DFT results

With r2SCAN, we obtain for orthorhombic C1 Nb1 Si1 Ti1 [Pmm2, No. 25] a cell volume of 112.0 Å³ and a number of formula units Z of 2.

Calculations on Bi31MoAs16S31Cl [Pm] with r2SCAN+rVV10 yield a unit cell volume of 2049 Å³ and a number of atoms in the cell of 80.